Calculated properties

Fd-3m MgAl2O4(100) on P-43m Cu3TaTe4(100), fit 2 by r2SCAN+rVV10 -> shortest film–substrate distance 2.06 Å
film of orthorhombic CuSe₂(010) on tetragonal Ba₃SiO₅(112) by r2SCAN+rVV10 -> shortest film–substrate distance 2.90 Å, dipole-induced potential shift at the interface 2.52 eV
film of tetragonal FePt(101) on orthorhombic FeSe₂(010) by r2SCAN+rVV10 -> shortest film–substrate distance 2.36 Å, dipole-induced potential shift at the interface 0.00 eV
film of face-centered cubic Al(100) on orthorhombic Sr₃P₄(110) by r2SCAN+rVV10 -> shortest film–substrate distance 2.45 Å, dipole-induced potential shift at the interface 1.30 eV